{"formula": "RbBrF₂", "sg": "R3̄m", "xc": "vdW-DF-cx", "volume of the conventional unit cell (hexagonal axes, Z = 3) [Å³]": 311.4, "volume per atom [Å³]": 25.95}
{"formula": "MoPt₅Cu₄", "sg": "P4/mmm", "xc": "r²SCAN", "volume of the conventional unit cell [Å³]": 138.0, "number of atoms in the cell": 10}
{"formula": "Cu2CoSnS4", "sg": "I-42m", "xc": "rev-vdW-DF2", "volume of the conventional unit cell [Å³]": 309.0, "number of formula units Z": 2}
{"formula": "BaAgP", "sg": "P6̄m2", "xc": "r2SCAN+rVV10", "volume of the conventional unit cell (Z = 1) [Å³]": 77.28, "volume per atom [Å³]": 25.76}
{"formula": "Hf₅BN₃", "sg": "P3m1", "xc": "r²SCAN", "volume of the conventional unit cell (Z = 1) [Å³]": 120.6}
{"formula": "CoPt7Ni6", "sg": "C2/m", "xc": "MACE-MPA-0 (machine-learned potential)", "volume of the conventional unit cell (Z = 2) [Å³]": 375.9}
{"formula": "SnMoS2Te2", "sg": "P-6m2", "xc": "DFT-LDA", "volume of the conventional unit cell (6 atoms) [Å³]": 132.1, "volume per atom [Å³]": 22.02}
{"formula": "Ba₂ScNbO₆", "sg": "P4/mmm", "xc": "GGA-PBE", "volume of the conventional unit cell (Z = 1) [Å³]": 143.4}
{"formula": "In₂Ga₄SeS₅", "sg": "Cm", "xc": "r2SCAN+D3(BJ)", "volume of the conventional unit cell (24 atoms) [Å³]": 567.8, "volume per atom [Å³]": 23.66}
{"formula": "Ca₂TiRuO₆", "sg": "P2₁/c", "xc": "r²SCAN", "volume of the conventional unit cell [Å³]": 224.8, "number of formula units Z": 2}
{"formula": "SiO₂", "sg": "Pna2₁", "xc": "WC", "volume of the conventional unit cell [Å³]": 162.0, "number of formula units Z": 4}
{"formula": "Mg₂Pb₃SSe₄", "sg": "R3m", "xc": "GGA-PBEsol", "volume of the conventional unit cell (hexagonal axes) [Å³]": 953.6, "number of formula units Z": 3}
{"formula": "KRbI₂O₆", "sg": "Pm", "xc": "HSE12s", "volume of the conventional unit cell (10 atoms) [Å³]": 182.8}
{"formula": "PbAlO(BO₃)", "sg": "Pnma", "xc": "r²SCAN", "volume of the conventional unit cell [Å³]": 324.2, "number of formula units Z": 4}
{"formula": "MgZn₃Se₂Te₂", "sg": "Cmmm", "xc": "MACE-MPA-0 (machine-learned potential)", "volume of the conventional unit cell [Å³]": 356.0, "number of formula units Z": 2, "volume per atom [Å³]": 22.25}
{"formula": "calcite-type GaBO3", "sg": "R-3c", "xc": "GGA-PBEsol", "volume of the conventional unit cell (hexagonal axes, Z = 6) [Å³]": 258.6, "volume per atom [Å³]": 8.619}